DFT results

## monoclinic SrScCl$_{5}$ (#15)
r²SCAN results
total spin moment: 0.00 μB per formula unit

## Sc4TiVPd6 (C2/m)
optB86b-vdW results
remark: another spin order may be lower
total spin moment: 3.07 μB per formula unit

## cubic Rh$_{2}$HfGa (#225)
r²SCAN results
net moment: 0.41 μB/formula unit

## KMoO3 (Pm-3m)
r²SCAN results
remark: the magnetic order is undecided
magnetic moment per formula unit: 0.14 μB

## Sc2Ag (I4/mmm)
r²SCAN results
total spin moment per formula unit: 1.69 μB

## orthorhombic LiCo$_{5}$Al$_{6}$ (#65)
r²SCAN results
total magnetic moment: 0.74 μB per formula unit

## rhombohedral KNbV$_{2}$O$_{8}$ (#148)
r²SCAN results
total spin moment per formula unit: 0.00 μB

## tetragonal Re$_{2}$OsAl$_{2}$ (#139)
r²SCAN results
net moment: 0.00 μB/formula unit

## tetragonal MnMo$_{7}$ (#123)
r²SCAN results
remark: another spin order may be lower
total spin moment: 2.13 μB per formula unit

## ZnHfRuO6 (Pnc2)
r²SCAN results
remark: the magnetic order is undecided
total magnetic moment per formula unit: 2.00 μB

## trigonal In$_{3}$CrTe$_{5}$ (#156)
r2SCAN+rVV10 results
remark: the magnetic order is undecided
net moment: 3.00 μB/formula unit

## monoclinic SbS$_{2}$ (#12)
r2SCAN+D4 results
total magnetic moment: 0.00 μB/formula unit

## tetragonal Cu$_{3}$AlAs$_{2}$ (#122)
r2SCAN+rVV10 results
net magnetic moment: 0.00 μB/formula unit

## C14 Laves phase NbFe$_{2}$
rev-vdW-DF2 results
total spin moment: 0.41 μB per formula unit

## trigonal Ba$_{3}$ZnTa$_{2}$O$_{9}$ (#164)
r2SCAN+rVV10 results
magnetic moment per formula unit: 0.00 μB

## trigonal CsMgAlCl$_{6}$ (#149)
r2SCAN+rVV10 results
magnetic moment: 0.00 μB per formula unit

## B2 NiMn (#221)
PBEsol+SOC results
total magnetic moment per formula unit: 4.28 μB

## rhombohedral Sr$_{2}$Ge$_{3}$O$_{8}$ (#166)
HSE06 results
total spin moment: 0.00 μB per formula unit

## tetragonal NdMg$_{7}$ (#123)
PBE results
remark: 4f moments left out
magnetic moment: 0.00 μB/formula unit

## triclinic Pd$_{16}$BeBi$_{7}$ (#2)
r²SCAN results
magnetic moment: 0.00 μB/formula unit

## orthorhombic SrIrO$_{3}$ (#63)
r²SCAN results
total spin moment: 0.00 μB per formula unit

## NaV2O4 (C2/c)
RPBE results
magnetic moment: 3.00 μB/formula unit

## V2MoO6 (P-31m)
WC results
remark: another spin order may be lower
total magnetic moment per formula unit: 3.73 μB

## NaCeFe4As4 (P4/mmm)
r²SCAN results
total spin moment: 0.00 μB per formula unit

## tetragonal NaTlMn$_{2}$O$_{8}$ (#82)
r²SCAN results
net magnetic moment: 0.00 μB/formula unit

## cubic MnRhNiAl (#216)
r²SCAN results
magnetic moment: 4.93 μB/formula unit

## Zn2NCl (I-42d)
r²SCAN results
total magnetic moment: 0.00 μB/formula unit

## orthorhombic FeB$_{2}$ (#59)
PBEsol results
magnetic moment: 0.00 μB per formula unit

## cubic Ti$_{3}$Zn$_{2}$N (#213)
r²SCAN results
total spin moment: 2.26 μB per formula unit

## trigonal TiCu$_{2}$F$_{8}$ (#164)
BLYP results
remark: another spin order may be lower
total magnetization: 0.86 μB per formula unit

## Fe3NS2 (Imm2)
r²SCAN results
total magnetic moment: 0.00 μB per formula unit

## Mn2IrRh2PtAl2 (P-4m2)
LDA results
remark: another spin order may be lower
total magnetic moment: 8.81 μB/formula unit